Ti2SbP (space group P6_3/mmc) / r2SCAN / unit-cell volume: 144.3 Å³ / number of formula units Z: 2
Y4GaN3 (space group P6_3/mmc) / r2SCAN+rVV10 / unit-cell volume: 273.0 Å³ / number of formula units Z: 2
W3Ag (space group Cmmm) / LDA / unit-cell volume (Z = 2): 124.2 Å³ / volume per atom: 15.52 Å³
Pd2ScF8 (space group C2/m) / r2SCAN / unit-cell volume (Z = 2): 295.2 Å³
NaAlTe2 (space group I4/mcm) / HSEsol / unit-cell volume (16 atoms): 449.3 Å³
Ra2Cu4AsP3 (space group Amm2) / PET-MAD-S 1.6 (machine-learned potential) / unit-cell volume (20 atoms): 419.0 Å³
AgHfTi2S6 (space group P-31m) / r2SCAN / unit-cell volume: 202.2 Å³ / number of formula units Z: 1
Pb2Ag2SeTeF2 (space group P4mm) / PBE0 / unit-cell volume (Z = 1): 172.8 Å³
TaV2S5Se (space group P3m1) / r2SCAN+D3(BJ) (remark: doubtful) / unit-cell volume (9 atoms): 166.9 Å³
lithium cyanate (LiOCN) (space group R3m) / r2SCAN+D4 / unit-cell volume (hexagonal axes, Z = 3): 127.2 Å³ / volume per atom: 10.60 Å³
NbW (space group R-3m) / LDA / unit-cell volume (hexagonal axes, Z = 3): 100.0 Å³
Ti5Pt3 (space group Cmmm) / PBEsol / unit-cell volume (16 atoms): 246.0 Å³